Computed values

B-niobium pentoxide; r2SCAN; CBM shift per unit temperature at room temperature excluding lattice expansion -0.07 meV/K; CBM ZPR (fixed lattice) -189 meV; CB edge energy shift ΔE_c at room temperature excluding lattice expansion -194 meV
LiNbO3-type lithium tantalate; r2SCAN; slope of the VB edge energy vs. temperature at room temperature in a fixed cell 0.50 meV/K; fixed-lattice zero-point renormalisation of the valence band edge 330 meV; VBM renormalization at room temperature without thermal expansion 417 meV